First-principles data

Zr₃Hf in Pm-3m, #221 was studied in DFT-r2SCAN, where its unit cell volume equals 92.25 Å³, its number of formula units Z equals 1 and its volume per atom equals 23.06 Å³. TiNbVN₃ in Imm2, #44 was studied in DFT-r2SCAN, where its unit cell volume (12 atoms) equals 116.3 Å³. B-type yttrium sesquioxide was studied in DFT-HSE06, where its unit cell volume (30 atoms) equals 410.0 Å³. Within PET-OMat-S (machine-learned potential), KLi₂BN₂ in I4/mmm, #139 is found to have a unit cell volume of 143.6 Å³ and a number of atoms in the cell of 12. TlAsS₂ in P2₁/c, #14 was studied in r2SCAN+rVV10, where its unit cell volume equals 824.3 Å³, its number of atoms in the cell equals 32 and its volume per atom equals 25.76 Å³. Within DFT-PBE, Lu2InGaSe6 in P-3m1 is found to have a unit cell volume of 287.9 Å³, a number of formula units Z of 1 and a volume per atom of 28.79 Å³. Within rev-vdW-DF2, BaGeBr₆ in R-3, #148 is found to have a unit cell volume (hexagonal axes, 24 atoms) of 709.4 Å³. Within DFT-PBE, yttrium(III) phosphide (YP) in Fm-3m, #225 is found to have a unit cell volume (8 atoms) of 182.6 Å³.